Calculated properties

Formula; Symmetry; Method; Formation energy relative to the convex hull [meV/atom]; D_calc [g/cm3]
CrO(PO4); Cc; r2SCAN+U; 42; 2.91